At the r²SCAN level, ZrRh2Pd (space group P4/mmm) shows an ε2^inter(3 eV) of 30 and an ε2^inter(5 eV) of 9.2.
At the r²SCAN level, β-Mn-type Ag2Pd3S shows an ε2^inter(0.5 eV) of 19, an ε2^inter(0.75 eV) of 19, an ε2^inter(1 eV) of 34, an ε2^inter(1.25 eV) of 29, an ε2^inter(1.5 eV) of 18 and an ε2^inter(2 eV) of 13.
At the r²SCAN level, CaPd2Sn (space group P63/mmc) shows an ε2^inter(0.5 eV) of 32, an ε2^inter(0.75 eV) of 8.7, an ε2^inter(1 eV) of 6.6, an ε2^inter(1.25 eV) of 7.1, an ε2^inter(1.5 eV) of 5.0 and an ε2^inter(2 eV) of 6.2.
According to r²SCAN, Pd6SiZn5 (space group Immm) has an ε2^inter(0.5 eV) of 70, an ε2^inter(0.75 eV) of 46, an ε2^inter(1 eV) of 25, an ε2^inter(1.25 eV) of 14, an ε2^inter(1.5 eV) of 9.7 and an ε2^inter(2 eV) of 7.6.
At the r²SCAN level, Al12PdSc4 (space group Im-3m) shows an ε2^inter(3 eV) of 17 and an ε2^inter(5 eV) of 10.
According to r²SCAN, AuCu3-type uranium trialuminide has an ε2^inter(3 eV) of 14 and an ε2^inter(5 eV) of 9.4.
According to r²SCAN, Ag5Ba2Zn5 (space group Amm2) has an ε2^inter(3 eV) of 7.3 and an ε2^inter(5 eV) of 4.3.
At the r²SCAN level, Au2MgScZn2 (space group P-3m1) shows an ε2^inter(3 eV) of 9.1 and an ε2^inter(5 eV) of 6.3.
At the r²SCAN level, Pd3PtSe4 (space group P42/m) shows an ε2^inter(0.5 eV) of 2.2, an ε2^inter(0.75 eV) of 7.2, an ε2^inter(1 eV) of 17, an ε2^inter(1.25 eV) of 23, an ε2^inter(1.5 eV) of 24 and an ε2^inter(2 eV) of 17.
According to r²SCAN, Cr6RuSi (space group Pm-3) has an ε2^inter(3 eV) of 26 and an ε2^inter(5 eV) of 11.
According to r²SCAN, Ir2NbNi (space group P4/mmm) has an ε2^inter(3 eV) of 30 and an ε2^inter(5 eV) of 10.
According to r²SCAN, BiHf3 (space group Cmcm) has an ε2^inter(3 eV) of 17 and an ε2^inter(5 eV) of 10.
At the r²SCAN level, Ge2NiZr2 (space group C2/m) shows an ε2^inter(0.5 eV) of 54, an ε2^inter(0.75 eV) of 35, an ε2^inter(1 eV) of 26, an ε2^inter(1.25 eV) of 23, an ε2^inter(1.5 eV) of 22 and an ε2^inter(2 eV) of 21.
At the r²SCAN level, Ba2MgGa3 (space group Cm) shows an ε2^inter(0.5 eV) of 32, an ε2^inter(0.75 eV) of 17, an ε2^inter(1 eV) of 16, an ε2^inter(1.25 eV) of 23, an ε2^inter(1.5 eV) of 26 and an ε2^inter(2 eV) of 24.
At the r²SCAN level, cubic NbO3Sr shows an ε2^inter(3 eV) of 0.78 and an ε2^inter(5 eV) of 1.3.
According to r²SCAN, AlPd4Sc2Y (space group R-3m) has an ε2^inter(3 eV) of 7.2 and an ε2^inter(5 eV) of 9.7.
At the r²SCAN level, SrCoAl6 (space group P4/mmm) shows an ε2^inter(3 eV) of 17 and an ε2^inter(5 eV) of 6.0.
At the r²SCAN level, RuZn2 (space group I41/amd) shows an ε2^inter(0.5 eV) of 44, an ε2^inter(0.75 eV) of 33, an ε2^inter(1 eV) of 22, an ε2^inter(1.25 eV) of 20, an ε2^inter(1.5 eV) of 21 and an ε2^inter(2 eV) of 16.
At the r²SCAN level, Al2CaGaZn (space group I4mm) shows an ε2^inter(0.5 eV) of 9.4, an ε2^inter(0.75 eV) of 22, an ε2^inter(1 eV) of 17, an ε2^inter(1.25 eV) of 16, an ε2^inter(1.5 eV) of 14 and an ε2^inter(2 eV) of 30.
According to r²SCAN, BaPd3Si2 (space group P6/mmm) has an ε2^inter(3 eV) of 6.2 and an ε2^inter(5 eV) of 6.1.
At the r²SCAN level, InMgPt (space group P-62m) shows an ε2^inter(3 eV) of 7.2 and an ε2^inter(5 eV) of 6.7.
At the r²SCAN level, PdPtZn (space group Cm) shows an ε2^inter(3 eV) of 9.9 and an ε2^inter(5 eV) of 5.9.
At the r²SCAN level, CeIrSi (space group P213) shows an ε2^inter(0.5 eV) of 29, an ε2^inter(0.75 eV) of 31, an ε2^inter(1 eV) of 32, an ε2^inter(1.25 eV) of 29, an ε2^inter(1.5 eV) of 27 and an ε2^inter(2 eV) of 22.
According to r²SCAN, Ag2In2Li2ScY (space group P-4m2) has an ε2^inter(3 eV) of 16 and an ε2^inter(5 eV) of 8.3.
At the r²SCAN level, Au2BaSn2 (space group I4/mmm) shows an ε2^inter(0.5 eV) of 37, an ε2^inter(0.75 eV) of 21, an ε2^inter(1 eV) of 11, an ε2^inter(1.25 eV) of 8.4, an ε2^inter(1.5 eV) of 14 and an ε2^inter(2 eV) of 20.
According to r²SCAN, SmMgPd (space group P-62m) has an ε2^inter(0.5 eV) of 94, an ε2^inter(0.75 eV) of 58, an ε2^inter(1 eV) of 38, an ε2^inter(1.25 eV) of 20, an ε2^inter(1.5 eV) of 19 and an ε2^inter(2 eV) of 16.
According to r²SCAN, Ba2BiGe3Zn4 (space group P-4m2) has an ε2^inter(3 eV) of 18 and an ε2^inter(5 eV) of 6.4.
According to r²SCAN, CaPd3Y2 (space group P4/mmm) has an ε2^inter(0.5 eV) of 32, an ε2^inter(0.75 eV) of 12, an ε2^inter(1 eV) of 15, an ε2^inter(1.25 eV) of 19, an ε2^inter(1.5 eV) of 17 and an ε2^inter(2 eV) of 7.6.
At the r²SCAN level, La2AgAu4Ga3 (space group P-4m2) shows an ε2^inter(3 eV) of 8.8 and an ε2^inter(5 eV) of 7.4.
According to r²SCAN, Cu2Ni5Zn5 (space group C2/m) has an ε2^inter(0.5 eV) of 93, an ε2^inter(0.75 eV) of 50, an ε2^inter(1 eV) of 33, an ε2^inter(1.25 eV) of 27, an ε2^inter(1.5 eV) of 20 and an ε2^inter(2 eV) of 14.
At the r2SCAN+rVV10 level, AsSc3Te3 (space group P63/m) shows an ε2^inter(0.5 eV) of 6.2, an ε2^inter(0.75 eV) of 3.6, an ε2^inter(1 eV) of 2.4, an ε2^inter(1.25 eV) of 7.0, an ε2^inter(1.5 eV) of 6.2 and an ε2^inter(2 eV) of 7.9.
According to r²SCAN, As3Pd5Sr (space group Cmcm) has an ε2^inter(0.5 eV) of 67, an ε2^inter(0.75 eV) of 43, an ε2^inter(1 eV) of 36, an ε2^inter(1.25 eV) of 30, an ε2^inter(1.5 eV) of 21 and an ε2^inter(2 eV) of 16.